First-principles data

[r2SCAN meta-GGA] Y5ZrN6 [C2/m]: elastic constant (C44) = 139 GPa, elastic constant (C55) = 139 GPa, elastic constant (C66) = 137 GPa, elastic constant (C15) = -2.6 GPa, elastic constant (C25) = 2.3 GPa, elastic constant (C35) = -0.4 GPa
[r2SCAN meta-GGA] Al₃LaSrO₇ [#35], T = 300 K: lattice thermal conductivity = 3.2 W/(m K), isotopically pure lattice thermal conductivity = 3.2 W/(m K), lattice thermal conductivity in 100 nm grains = 2.4 W/(m K), lattice thermal diffusivity = 1.5 mm²/s, isochoric heat capacity = 2.18 MJ/(m³ K), heat capacity weighted anharmonic linewidth percent of frequency = 2.3